DFT results

HgZn4S3Te2 [Cm] | HSE06 | unit cell volume 486.9 Å³ | number of atoms in the cell 20
BaSr₂ [No. 139] | r²SCAN | unit cell volume (Z = 2) 360.7 Å³
PtO₂ [No. 62] | r²SCAN | volume of the conventional unit cell 279.1 Å³ | number of atoms in the cell 24 | volume per atom 11.63 Å³
NiPd₂O₅ [No. 2] | r2SCAN+U | volume of the conventional unit cell (Z = 10) 874.4 Å³
Ta₂TiC₃ [No. 129] | r²SCAN | unit cell volume 129.9 Å³ | number of formula units Z 2 | volume per atom 10.82 Å³
La₈Sb₃As₂S₃ [No. 12] | MACE-MPA-0 (machine-learned potential) | cell volume 964.8 Å³ | number of atoms in the cell 32
Cu₂NiAsS₄ [No. 121] | PBEsol | unit cell volume 278.9 Å³ | number of formula units Z 2
Nb₂ZrC [No. 194] | r²SCAN | volume of the conventional unit cell (Z = 2) 131.2 Å³
Lu₂InGe [No. 38] | r²SCAN | conventional cell volume 189.0 Å³ | number of formula units Z 2 | volume per atom 23.62 Å³
HgZn₄STe₄ [No. 82] | PBE0-1/3 | cell volume V 554.8 Å³ | number of formula units Z 2
HgPb₃Se₄ [No. 215] | r2SCAN+rVV10+SOC | conventional cell volume 291.4 Å³ | number of atoms in the cell 8
PbO₂ [No. 58] | r²SCAN | volume of the conventional unit cell 84.57 Å³ | number of atoms in the cell 6
AgCuHgSiS4 [I-4] | PBEsol+D3 | unit cell volume (Z = 2) 314.0 Å³
V₂Sn [No. 139] | r²SCAN | cell volume V 94.24 Å³ | number of atoms in the cell 6
Cs3Mg2HgF9 [P-3m1] | r²SCAN | cell volume 238.9 Å³ | number of formula units Z 1 | volume per atom 15.93 Å³
CuMnOSe [P1] | r2SCAN+rVV10 | volume of the conventional unit cell 1268 Å³ | number of formula units Z 20 | volume per atom 15.85 Å³
Ta₈Li [No. 139] | r²SCAN | volume of the unit cell 318.7 Å³ | number of formula units Z 2
Sr₂RhPt₃Ge₄ [No. 115] | r²SCAN | volume of the unit cell 193.5 Å³ | number of atoms in the cell 10 | volume per atom 19.35 Å³
alpha-ThC₂ | MS2 | unit-cell volume (12 atoms) 183.7 Å³
Pd₃NiSb₈ [No. 148] | SevenNet-0 (machine-learned potential) | conventional cell volume (hexagonal axes) 828.0 Å³ | number of atoms in the cell 36
LiTiPtTl [F-43m] | LDA | unit-cell volume 248.3 Å³ | number of formula units Z 4
MnSb₂S₄ [No. 11] | r2SCAN+rVV10 | volume of the conventional unit cell 321.2 Å³ | number of formula units Z 2
VRuFeIn [No. 216] | PBEsol | cell volume 220.1 Å³ | number of atoms in the cell 16
InAl₃S₄ [No. 10] | r2SCAN+rVV10 | unit cell volume 375.7 Å³ | number of formula units Z 2